When Mn2TiSe6 (C2/m, no. 12) is calculated with r²SCAN+rVV10, the fractional change in magnetic moment per fractional change in volume is 0.34 and the B is 28.5 GPa.